DFT results

Crystal, Symmetry, Method, Permittivity at 633 nm (ε1), Permittivity at 633 nm (ε2)
MgAu5Bi, No. 123, r²SCAN, -19, 14
BaRhSb, No. 14, r2SCAN+rVV10, 2.8, 14
MoAl5, No. 182, r²SCAN, 23, 32
ScAg3In, No. 63, r²SCAN, -4.9, 17
SrPd4Ga8, I4/mmm, r²SCAN, -4.2, 25
CeNiSi, I41md, r²SCAN, -4.0, 23
Rb3Li2GaF9, No. 164, r²SCAN, 1.6, 0.04
YZnSn2, No. 129, r²SCAN, 4.7, 24
Ni7Zn2Ga3, Fmmm, r²SCAN, -8.5, 15
Ba4RhO, No. 63, r²SCAN, 2.8, 8.9
Ba2RhPtGa, No. 129, r²SCAN, 4.3, 10
Y2ScS3, P-3m1, r²SCAN, -7.1, 2.0
Mg4Ag15Ga, No. 123, r²SCAN, -15, 3.4
La3Pt3Si7, No. 38, r²SCAN, 1.3, 20
BaPdZn6, No. 123, r²SCAN, -18, 15
Sc3PtAuIn3, No. 174, r²SCAN, -4.2, 19